DFT results

compound & space group & functional & result \\
\hline
CrNa₃Cl₆ & P3̄1c & r2SCAN+U & mean Bader charge (Na) 0.89 e; mean Bader charge (Cr) 1.68 e; mean Bader charge (Cl) -0.72 e \\
C₂₆H₃₄Br₂N₂ & P1̄ & r2SCAN+rVV10 shifted to the HSE06 gap & refractive index at long wavelengths 1.71; electronic permittivity 2.92; refractive index at 589 nm 1.74; birefringence at long wavelengths 0.241; birefringence at 589 nm 0.268; Abbe number 34 \\